DFT results

Within r²SCAN, MgBePbGeP4 (I-4, tetragonal) is found to have a conventional cell volume of 343.1 Å³, a number of formula units Z of 2 and a volume per atom of 21.45 Å³.
Within HSE06, SrSn2P2 (R-3m) is found to have a unit cell volume (hexagonal axes) of 390.6 Å³ and a number of formula units Z of 3.
Within r²SCAN, AgSbF6 (Fm-3m, cubic) is found to have a volume of the conventional unit cell of 644.8 Å³, a number of formula units Z of 4 and a volume per atom of 20.15 Å³.
LaAl2BiO6 (R32) was studied in MACE-MPA-0 (machine-learned potential), where its conventional cell volume (hexagonal axes, 30 atoms) equals 336.4 Å³.